Calculated properties

[DFT-r2SCAN] N4TaZr3 in R-3m, No. 166: real relative permittivity (n² − k²) at 633 nm = -18, imaginary permittivity ε″ at 633 nm = 3.1
[DFT-r2SCAN] CaGe2Pt in Immm, No. 71: real relative permittivity (n² − k²) at 633 nm = 0.01, imaginary permittivity ε″ at 633 nm = 16
[DFT-r2SCAN] CeMgRuRh in Pmmm: real relative permittivity (n² − k²) at 633 nm = 4.9, imaginary permittivity ε″ at 633 nm = 25
[DFT-r2SCAN] Bi4Pd6Sr in P-6m2, No. 187: real relative permittivity (n² − k²) at 633 nm = -5.9, imaginary permittivity ε″ at 633 nm = 12
[DFT-r2SCAN] AsBa2CaO6 in Fm-3m, No. 225: real relative permittivity (n² − k²) at 633 nm = 2.5, imaginary permittivity ε″ at 633 nm = 0.16
[DFT-r2SCAN] Ge3Pt2 in P2_1/m, No. 11: real relative permittivity (n² − k²) at 633 nm = -1.1, imaginary permittivity ε″ at 633 nm = 21
[DFT-r2SCAN] Zr4Au3 in I4/mmm: real relative permittivity (n² − k²) at 633 nm = 2.2, imaginary permittivity ε″ at 633 nm = 22
[DFT-r2SCAN] Al2CuPd in Fm-3m, No. 225: real relative permittivity (n² − k²) at 633 nm = 2.0, imaginary permittivity ε″ at 633 nm = 22